Formula, Symmetry, Case, Theory, Formation enthalpy [eV/atom]
Cs2MgI2Br2, I4/mmm, -, r2SCAN+rVV10, -1.69
LiO₇P₂W, "C2, no. 5", -, r2SCAN+U, -2.35
BaNpO₄Rb, "I4mm, no. 107", -, r2SCAN, -3.00
alpha-NaS₂Sb, -, starting from the P1̄ structure, PBEsol, -0.72